First-principles data

crystal & space group & theory & remark & highest Γ-point phonon frequency [1/cm] \\
\hline
tetragonal MoCo$_{2}$Al & P4/mmm, No. 123 & PBEsol & without LO-TO splitting & 356 \\
orthorhombic Pb$_{2}$SnF$_{6}$ & Pnma, No. 62 & r²SCAN+rVV10 & without LO-TO splitting & 386 \\